Computed values

crystal  space group  system  theory  remark  surface formation energy [J m⁻²]  observed
K2FeP2O7  P-421m  (001) surface, ending in 2 K over 2 O  r2SCAN+U  -  0.44  -
CoCuSn2 (10-10)  P-3m1, #164  film 13.8 angstroms in thickness  PBEsol  -  1.25  -
CrNb2N3 (10-12)  P-62m, #189  -  r2SCAN  -  2.29  -
IrNi5Zn4 (101)  P4/mmm, #123  film 5.2 angstroms in thickness  LDA  doubtful: it includes the strain energy of another functional's geometry  2.91  -
YCo3Ni2 (201)  Cmmm, #65  -  r2SCAN  -  1.97  -
ScHf4N5 (10-110)  R-3m, #166  top layer ScHf4N5, then ScHf4N5  r2SCAN  -  1.64  -
CaSmFeO4  Aem2  (100) surface  r2SCAN+U  may be polar  2.13  -
Ta2Mn3Ir  R-3m  (10-14) surface  r2SCAN  -  2.46  -
Ni3CuGe6  I4/mmm  (110) surface, no spin  r2SCAN  -  0.78  -
TaReO6  Pc  (11-1) surface  r2SCAN  -  0.49  -
Cr8Rh (001)  I4/mmm, #139  -  r2SCAN  -  2.23  -
4H-SiC (21-30)  -  -  r2SCAN  -  3.14  SiC (hexagonal, P63mc): mean surface energy = 3 J/m²
IrCo4Ag3 (11-20)  P3m1, #156  film 6.7 angstroms in thickness  BLYP  doubtful: it includes the strain energy of another functional's geometry  1.06  -
BaW6O12 (3-1-24)  R-3, #148  -  r2SCAN  -  1.04  -
Sc5GeTe4  I4/m  (100) surface, 9.1 Å film  r2SCAN  -  0.82  -
Bi4CuRh4SnIr3Te3Se8 (01-12)  R3, #146  -  r2SCAN+rVV10  may be polar  1.08  -